Au4RuSc5 (P4/mmm) by r²SCAN => compression modulus 123 GPa